Simulation summary

Task: estimate the r2SCAN+rVV10 result for CsCl-type YAu.
Answer: magnetization M 0.00 μ_B/atom

Task: estimate the r²SCAN result for GaAsO4 (P21/c).
Answer: magnetization M 0.00 μ_B/atom

Task: estimate the HISS result for the (111) surface of Ni8N (Fm-3m) (16.4 Å film).
Answer: magnetization M 0.67 μ_B/atom

Q: What does r2SCAN+U give for Co2Mn3Fe(PO4)6 (P1)?
A: The magnetization M is 0.14 μ_B/atom.

Task: estimate the r²SCAN result for FeIn₄Si₅ (Pmm2).
Answer: magnetization M 0.01 μ_B/atom

Q: What does r²SCAN give for Heusler Co₂MnSi (Fm3̄m)?
A: The magnetization M is 1.25 μ_B/atom.
Experiment gives Co2MnSi (Fm-3m) a saturation moment per atom of 1.27 μB (full-Heusler, bulk).

Q: What does GGA-PBEsol give for PtPdNiAl (Pmmm)?
A: The magnetization M is 0.11 μ_B/atom.

Task: estimate the GGA-PBEsol result for Sc₃₂OsSb₃₁ (Im3̄m).
Answer: magnetization M 0.00 μ_B/atom

Task: estimate the r²SCAN result for Mn4Ni (I4/m).
Answer: magnetization M 0.00 μ_B/atom

Task: estimate the r²SCAN result for AgB₂S₄O₁₆ (P1̄).
Answer: magnetization M 0.04 μ_B/atom

Q: What does r²SCAN give for popovite (Cu₅O₂(AsO₄)₂)?
A: The magnetization M is 0.00 μ_B/atom.

Task: estimate the r²SCAN result for PbBi₄Si₅O₁₈ (Pm).
Answer: magnetization M 0.00 μ_B/atom

Q: What does r²SCAN give for Li₂InAlSe₄ (I4̄)?
A: The magnetization M is 0.00 μ_B/atom.

Task: estimate the r²SCAN result for Hf₁₁Fe₂₅Ge₁₂ (P4/mmm).
Answer: magnetization M 0.00 μ_B/atom

Q: What does r2SCAN+U give for AlVAsO₆ (P4₂nm)?
A: The magnetization M is 0.00 μ_B/atom.

Task: estimate the r2SCAN+rVV10 result for Rb2AgI (P4/mmm).
Answer: magnetization M 0.00 μ_B/atom

Task: estimate the r2SCAN+rVV10 result for C4H4CuN2O4Re (P21/c).
Answer: magnetization M 0.00 μ_B/atom

Task: estimate the r2SCAN+rVV10 result for ZnHf₄Se₈ (P3m1).
Answer: magnetization M 0.00 μ_B/atom

Q: What does r2SCAN+U give for Cr₃(P₂O₇)₂ (P1̄) (remark: the magnetic order is undecided)?
A: The magnetization M is 0.10 μ_B/atom.

Task: estimate the r²SCAN result for CuPdPtS₄ (Imma).
Answer: magnetization M 0.00 μ_B/atom

Q: What does r²SCAN give for Y6AgIn3 (P21/m)?
A: The magnetization M is 0.15 μ_B/atom.

Q: What does r²SCAN give for MgNi₇ (Fm3̄m)?
A: The magnetization M is 0.52 μ_B/atom.

Q: What does r2SCAN+U give for PbCuPdF₆ (C2)?
A: The magnetization M is 0.11 μ_B/atom.

Task: estimate the r²SCAN result for BiTiSe₂ (C2/c).
Answer: magnetization M 0.00 μ_B/atom